crystal; space group; system; theory; remark; result
triclinic LiCl2 (lithium chloride); P-1; neutral antisite chlorine on the lithium sublattice, cell size N_atoms = 24; HSE06; -; "computed widest band gap in the vicinity of the Fermi level 3.188 eV; computed occupied-unoccupied gap 3.188 eV"
hexagonal TlEu6Ag3Te14 (thallium europium silver telluride); P6_3/mcm; (10-11) slab; r²SCAN+rVV10; may be polar; surface energy σ 0.49 J/m2
tetragonal Rh2PdSb (rhodium palladium antimonide); I4/mmm; -; r²SCAN; -; "reflectance at a wavelength of 450 nm 57 %; reflectance at a wavelength of 550 nm 58 %; reflectance at a wavelength of 633 nm 62 %; reflectance at a wavelength of 650 nm 62 %"
orthorhombic BaY2NiO5 (barium yttrium nickel oxide); Immm; -; r²SCAN+U; -; "rms displacement u_rms of Ni along [100] at T = 298 K 0.050 Å; root-mean-square displacement of nickel atoms along b at 298 K 0.088 Å; 298 K rms displacement ⟨u_c²⟩^(1/2) of nickel atoms 0.076 Å; rms displacement u_rms of O along [100] at T = 298 K 0.086 Å; root-mean-square displacement of oxygen atoms along b at 298 K 0.094 Å; 298 K rms displacement ⟨u_c²⟩^(1/2) of oxygen atoms 0.083 Å"